DFT results

CaTiZnGa (F-43m); DFT (PBEsol); unit cell volume 298.6 Å³; number of formula units Z 4